Computed values

compound  space group  method  real part of the dielectric constant at a wavelength of 633 nm  ε2 at 633 nm
intermetallic Sr2Ag4GaAl3  P-4m2  r²SCAN  -15  12